Mn11 O48 Si16 Zr1 [C222] / r2SCAN+U+rVV10 (remark: the magnetic order is undecided) / total magnetic moment: 49.00 μB per formula unit
Al1 N3 Si1 Sr1 [P2₁] / HSE06+D3 / magnetic moment: 0.00 μB/formula unit
Ho3Zr2Al4 [P63/mcm] / r2SCAN (remark: 4f moments left out) / total magnetic moment: 2.99 μB per formula unit
Nb1 O1 Sb3 Sr3 [Pnma] / r2SCAN+rVV10 / net magnetic moment per f.u.: 0.00 Bohr magnetons
Ru3 Si2 V1 [P4/mmm] / HSE06 (remark: doubtful) / magnetic moment: 1.22 μB/formula unit
Fe2 Nb1 Pd8 [C2/m] / PBEsol (remark: another spin order may be lower) / net magnetic moment: 6.89 μB/formula unit
Ni4 Pd1 Pt3 [I4/mmm] / PBEsol (remark: another spin order may be lower) / magnetic moment: 4.13 μB/formula unit
BaSrPb [Pnma] / r2SCAN+rVV10 / net moment per formula unit: 0.00 μB
GeSi3C4 [I-42m] / HSE06 / net moment per formula unit: 0.00 μB
Ba3 F48 P8 Pd1 [Amm2] / HSE06+D3 / magnetic moment per formula unit: 0.00 μB
Ca1 Fe1 O1 S1 [Cmc2₁] / GAM / magnetic moment per formula unit: 0.00 μB
Li1 Nb1 O2 [P6₃/mmc] / rev-vdW-DF2 / net magnetic moment: 0.00 μB/formula unit
Pd6 Sn1 Y2 [P3̄m1] / r2SCAN+rVV10 / net magnetic moment per f.u.: 0.00 Bohr magnetons
Ag2HgGeSeS3 [P1] / r2SCAN+rVV10 / magnetic moment: 0.00 μB/formula unit
C1 Ga1 Zr3 [Cmcm] / PBEsol / magnetic moment: 0.00 μB per formula unit
PtNi3 [Cmmm] / PBEsol (remark: doubtful) / magnetic moment: 2.31 μB per formula unit